First-principles data

Calculations on orthorhombic Cu3 O5 Sr2 (space group Cmmm) ([100] axis strained uniaxially by -0.8%) with PBEsol+DMFT yield a Sommerfeld constant of 9.90 mJ/(mol K²).
Calculations on orthorhombic Ag2 Mg4 Y1 (space group Cmmm) with DFT-r2SCAN yield an energy above the hull (EAH) of 55 meV/atom, a cohesive energy (E_coh) of 2.53 eV per atom, a N(EF) of 0.48 per eV per atom, a band value of the electronic specific heat coefficient of 7.98 mJ/(mol K²) and a theoretical density of 4.29 g/cm^3.
With DFT-r2SCAN, we obtain for BaYPd2Al4 (space group Amm2) an energy above the hull (EAH) of 104 meV/atom, a cohesive energy (E_coh) of 4.23 eV per atom, a N(EF) of 0.56 per eV per atom, a band value of the electronic specific heat coefficient of 10.56 mJ/(mol K²) and a theoretical density of 5.20 g/cm^3.
Calculations on Ru3Ni (space group P4/mmm) with PBEsol+DMFT yield a Sommerfeld constant of 16.712 mJ/(mol K²).
Calculations on HfZrPd (space group I4mm) with DFT-r2SCAN yield an energy above the hull (EAH) of 0.0 meV/atom, a cohesive energy (E_coh) of 5.89 eV per atom, a N(EF) of 0.62 per eV per atom, a band value of the electronic specific heat coefficient of 4.38 mJ/(mol K²), a theoretical density of 10.59 g/cm^3 and a formation energy with SOC of -0.506 eV per atom.
Calculations on monoclinic Ba1 Pd2 Sb1 Sn1(010) (space group P2₁/m) (slab thickness = 4.7 Å) with PBEsol+DMFT yield a Sommerfeld constant of 9.315 mJ/(mol K²).
Calculations on tetragonal Cd1 Fe1 Hf2 (space group P4/mmm) with PBEsol+DMFT yield a Sommerfeld constant of 13.616 mJ/(mol K²).
Calculations on tetragonal Au1 Ga1 Sr4 (space group P4/mmm) with r²SCAN+rVV10 yield an energy above the hull (EAH) of 43 meV/atom, a cohesive energy (E_coh) of 2.85 eV per atom, a N(EF) of 0.59 per eV per atom, a band value of the electronic specific heat coefficient of 8.34 mJ/(mol K²), a theoretical density of 4.74 g/cm^3 and a formation energy with SOC of -0.413 eV per atom.